DFT results

- Co4Ru2ScZrC2 (I4/mmm): HISS (remark: doubtful) volume of the unit cell (Z = 2) 244.1 Å³
- wurtzite ZnS (P63mc): DFT-r2SCAN unit cell volume 78.35 Å³, number of formula units Z 2
- RbGa4O4H3F8 (P1): DFT-r2SCAN cell volume (Z = 1) 262.6 Å³, volume per atom 13.13 Å³
- Ni4CoSi10 (I4/mmm): MACE-MPA-0 (machine-learned potential) unit-cell volume 400.1 Å³, number of formula units Z 2, volume per atom 13.34 Å³
- Co2PdTe6 (P-31m): r²SCAN+rVV10 unit cell volume 207.9 Å³, number of atoms in the cell 9, volume per atom 23.10 Å³
- GaYN2 (P3m1): DFT (LDA) cell volume V 56.99 Å³, number of atoms in the cell 4
- Ag4BeO6 (R-3m): optB88-vdW unit cell volume (hexagonal axes) 483.2 Å³, number of formula units Z 3
- zinc perrhenate (P-3m1): DFT-r2SCAN conventional cell volume 179.2 Å³, number of atoms in the cell 11, volume per atom 16.29 Å³
- Cs3VMo2S6O24 (C2/m): r²SCAN+U unit-cell volume (72 atoms) 1148 Å³
- SnTiBiNaO6 (R3): MACE-MPA-0 (machine-learned potential) cell volume (hexagonal axes) 381.0 Å³, number of formula units Z 3, volume per atom 12.70 Å³
- Pd5Se4 (P21/c): DFT (LDA) conventional cell volume 325.9 Å³, number of atoms in the cell 18, volume per atom 18.10 Å³
- hcp iridium: DFT-PBEsol cell volume V (2 atoms) 28.16 Å³
- PdTeSe (P-3m1): r²SCAN+rVV10 volume of the unit cell 131.6 Å³, number of formula units Z 2
- Sr4GeAs4 (P4_2/nmc): r²SCAN+rVV10 unit cell volume 522.4 Å³, number of formula units Z 2
- Zn2Li2AsP (Cm): SevenNet-l3i5 (machine-learned potential) unit cell volume 387.6 Å³, number of atoms in the cell 24
- palladium silicide (P4/nmm): BEEF-vdW unit cell volume 90.76 Å³, number of formula units Z 2
- YNiAl2 (Cmcm): DFT-PBEsol volume of the conventional unit cell (16 atoms) 277.6 Å³
- Mn4Ce4Si3Ge (I4mm): DFT-PBEsol unit-cell volume 433.3 Å³, number of formula units Z 2
- Ga3SiCN3 (P3m1): DFT-r2SCAN unit cell volume (8 atoms) 88.72 Å³
- TiHfSi (P4/nmm): DFT-r2SCAN conventional cell volume (6 atoms) 103.1 Å³
- GaTi3N4 (Pm-3m): GFN1-xTB (tight binding) cell volume 69.76 Å³, number of formula units Z 1
- GeSn5N8 (Pm): MACE-MPA-0 (machine-learned potential) conventional cell volume 228.4 Å³, number of formula units Z 1
- α-molybdenum diboride: DFT-r2SCAN unit cell volume 26.19 Å³, number of formula units Z 1
- Zr3PbSrO8 (Cm): LC-ωPBE unit cell volume (26 atoms) 404.9 Å³
- Sn12PoS23 (P1): HSE06+D3 cell volume V (Z = 1) 867.2 Å³
- SrRh2Pb (Fm-3m): DFT-r2SCAN unit cell volume 317.8 Å³, number of formula units Z 4, volume per atom 19.86 Å³
- Zr4AgZn3 (P4/mmm): PET-OMat-S (machine-learned potential) cell volume 152.3 Å³, number of formula units Z 1, volume per atom 19.04 Å³
- Ti7Fe9O24 (P1): r²SCAN+U volume of the conventional unit cell (Z = 1) 421.6 Å³
- NaFeO2 (P41212): DFT-HSE06 unit-cell volume 223.5 Å³, number of atoms in the cell 16, volume per atom 13.97 Å³
- NbHfN2 (P-6m2): SevenNet-0 (machine-learned potential) cell volume V 45.01 Å³, number of formula units Z 1
- Al2GaInSc4O12 (R3): DFT-PBE unit-cell volume (hexagonal axes) 657.2 Å³, number of atoms in the cell 60
- Zn3MgO4 (Cm): DFT-r2SCAN volume of the unit cell 189.6 Å³, number of formula units Z 2